Computed values

* RhPtMnHf [F-43m]: PET-OMat-S (machine-learned potential) (remark: doubtful: the cell is unstable against strain in DFT) C11 106.0 GPa, C12 187.4 GPa, C44 73.10 GPa
* CrNa3H6 [R-3]: GGA-PBEsol (remark: doubtful: the cell is unstable against strain in DFT) C11 49.82 GPa, C12 33.77 GPa, C13 17.91 GPa, C33 60.82 GPa, C44 -2.84 GPa
* InNaS2 [P3m1]: GGA-PBEsol (remark: doubtful: the cell is unstable against strain in DFT) C11 84.97 GPa, C12 36.32 GPa, C13 25.75 GPa, C33 93.61 GPa, C44 -8.08 GPa
* Nb4AlSn [I422]: MACE-MPA-0 (machine-learned potential) C11 273.3 GPa, C12 218.7 GPa, C13 156.1 GPa, C33 239.5 GPa, C44 82.02 GPa